When anti-CdI2-type tantalum hemicarbide is calculated with DFT-r2SCAN, the cell volume V (Z = 1) is 41.41 Å³. When ordered Mg0.2Zn0.8S0.2Se0.8 [#119] is calculated with DFT-HSE06, the unit-cell volume (20 atoms) is 461.8 Å³ and the volume per atom is 23.09 Å³. When clinopyroxene magnesium metagermanate is calculated with DFT-r2SCAN, the volume of the unit cell is 434.8 Å³ and the number of formula units Z is 8. When TaHfNb2C2N2 [#12] is calculated with DFT-HSE06, the cell volume (32 atoms) is 354.7 Å³ and the volume per atom is 11.08 Å³. We ran MS0 on Sr2LaTaO6 [C2/m] and found that its unit-cell volume is 304.3 Å³ and its number of formula units Z is 2. We ran DFT-PBEsol on CuMgKSe2 [#13] and found that its conventional cell volume (Z = 2) is 255.1 Å³. We ran DFT-r2SCAN on Pr6Fe13Au [I4/mcm] and found that its conventional cell volume (Z = 4) is 1526 Å³. When PbAtI [#8] is calculated with DFT (LDA), the volume of the unit cell (24 atoms) is 968.5 Å³. We ran SevenNet-0 (machine-learned potential) on NbWSi4C6 [#156] and found that its cell volume is 137.4 Å³ and its number of atoms in the cell is 12. When AlIn5P3As3 [#156] is calculated with DFT-PBEsol, the unit-cell volume (Z = 1) is 310.0 Å³. We ran DFT (LDA) on BiFeTe3 [Pm-3m] (remark: doubtful) and found that its unit cell volume (Z = 1) is 124.8 Å³ and its volume per atom is 24.96 Å³. We ran rev-vdW-DF2 on NbFeSe4 [#10] and found that its unit-cell volume is 121.9 Å³ and its number of formula units Z is 1.